Task: estimate the at 0 K, r2SCAN+rVV10 result for defect chalcopyrite HgGa2Te4 (space group I-4, tetragonal).
Answer: largest clamped Pockels coefficient r 7.96 pm/V, largest clamped n³r 252.6 pm/V and clamped n³r over the permittivity along the field in the best direction 18.14 pm/V

Task: estimate the at 0 K, the Pockels tensor result for O3 W1 (space group P2_1/c, monoclinic).
Answer: largest clamped Pockels coefficient r 0.00 pm/V, clamped n³r over the permittivity along the field in the best direction 0.00 pm/V and largest clamped n³r 0.00 pm/V

Q: What does at 0 K, r2SCAN give for Na1 O7 P2 Y1 (space group P2_1, monoclinic)?
A: The largest clamped Pockels coefficient r is 1.51 pm/V, the largest clamped n³r over the permittivity along the field is 0.81 pm/V and the clamped n³r in the best direction is 6.0 pm/V.

Task: estimate the at 0 K, r2SCAN+rVV10 result for As2 S3 (space group P2_1, monoclinic).
Answer: largest clamped Pockels coefficient r 5.76 pm/V, largest clamped n³r 94.4 pm/V and clamped n³r over the permittivity along the field in the best direction 10.25 pm/V

Q: What does at 0 K, r2SCAN give for Cd1 Li1 O4 V1 (space group I-4, tetragonal)?
A: The largest clamped Pockels coefficient r is 2.34 pm/V, the largest clamped n³r is 15.1 pm/V and the clamped n³r over the permittivity along the field in the best direction is 2.28 pm/V.

Q: What does at 0 K, r2SCAN+rVV10 give for Be1 Ge1 K2 S4 (space group I-42m, tetragonal)?
A: The largest clamped Pockels coefficient r is 3.11 pm/V, the largest clamped n³r is 26.3 pm/V and the clamped n³r over the permittivity along the field in the best direction is 3.68 pm/V.

Q: What does at 0 K, r2SCAN give for tetragonal Na3PS4 (space group P-421c)?
A: The largest clamped Pockels coefficient r is 2.61 pm/V, the clamped n³r in the best direction is 19.9 pm/V and the largest clamped n³r over the permittivity along the field is 2.22 pm/V.